According to r2SCAN shifted to the HSE06 gap, Ba2AlPaO6 [Fm-3m] has a refractive index in the long-wavelength limit of 1.97, a high-frequency dielectric constant ε∞ of 3.90, a 589 nm refractive index of 2.00, a reciprocal dispersive power of 45, an energy at which direct absorption first reaches 1 per micrometre of 5.19 eV and a calculated energy difference ΔE (absorption onset minus band gap) of 0.06 eV.
At the r2SCAN+rVV10 shifted to the HSE06 gap level, Ca2SbF [Cmce] shows a refractive index in the long-wavelength limit of 2.68, a high-frequency dielectric constant ε∞ of 7.17, a 589 nm refractive index of 3.20, a Δn (long-wavelength limit) of 0.331, a double refraction for 589 nm light of 0.649 and an energy at which direct absorption first reaches 1 per micrometre of 1.85 eV.
According to r2SCAN shifted to the HSE06 gap with spin–orbit coupling, RbKAgBi [No. 38] has a refractive index in the long-wavelength limit of 2.86, a high-frequency dielectric constant ε∞ of 8.17, a 589 nm refractive index of 3.75, a Δn (long-wavelength limit) of 0.588, a double refraction for 589 nm light of 1.560 and an energy at which direct absorption first reaches 1 per micrometre of 1.44 eV.
At the r2SCAN+rVV10 shifted to the HSE06 gap level, PbIn2F4 [No. 139] shows a refractive index in the long-wavelength limit of 2.41, a high-frequency dielectric constant ε∞ of 5.79, a 589 nm refractive index of 2.83, a Δn (long-wavelength limit) of 0.404, a double refraction for 589 nm light of 0.796 and an energy at which direct absorption first reaches 1 per micrometre of 2.59 eV.